DFT results

With r²SCAN+rVV10, we obtain for LaPt₂(111) on top of MgV₂O₆(001) (remark: this method failed a lab check: work of separation) an interfacial work of separation of 3.02 J/m^2.
With HSE06, we obtain for TaNbPd2 (P4/mmm) a density of states N(E) averaged over approximately EF ± 0.2 eV of 0.626 states/eV per atom.
Calculations on cubic Mn₃ZnC (Pm-3m) with r²SCAN yield a spin polarization ratio at the Fermi level of -13 %.
Calculations on Y3Mg8 (R-3m) with r²SCAN yield a C_abs/V of a small sphere in water (400–700 nm) of 18 μm²/μm³ and a C_abs/V of a small sphere in water (700–1350 nm) of 5.4 μm²/μm³.
Calculations on monoclinic C₁₂H₈FeN₂ (P2₁/m) with r²SCAN+rVV10 yield a rate of change of the band gap with pressure of -44.8 meV/GPa, a calculated band-gap deformation potential dE_g/d ln V of 0.58 eV, a calculated direct-gap volume deformation potential aV of 0.53 eV and a B of 13.0 GPa.
With r²SCAN + spin-orbit coupling, we obtain for valence-band holes in trigonal BiAlAsO₆ (P-31c) (remark: The undoped crystal's own electrons and holes change the coefficient by 10 μV/K or more up to 10²¹ per cm³ at 300 K, up to 10²¹ at 600 K and up to 10²¹ at 900 K, and the second set's often at heavier doping and lower temperature too. Those values hang on the overlap, and on giving electrons and holes the same relaxation time. r2SCAN can close a real gap. HSE06 gives these bands no gap) a thermoelectric power (TEP) at 600 K with doping of 1e+18 per cubic centimetre of 6 μV K⁻¹, a thermoelectric power (TEP) at 600 K with doping of 1e+19 per cubic centimetre of 7 μV K⁻¹, a thermoelectric power (TEP) at 600 K with doping of 1e+20 per cubic centimetre of 8 μV K⁻¹ and a thermoelectric power (TEP) at 600 K with doping of 1e+21 per cubic centimetre of 20 μV K⁻¹.
With r²SCAN, we obtain for orthorhombic Sc₆Co₂Rh (Immm) a C11 of 148 GPa, a C12 of 64.2 GPa, a C13 of 51.0 GPa, a C22 of 130 GPa, a C23 of 63.7 GPa and a C33 of 144 GPa.
With HSE06, we obtain for euclase (BeAlSiO₄(OH)) a calculated direct band gap of 7.67 eV and a calculated fundamental gap including spin–orbit effects of 7.52 eV.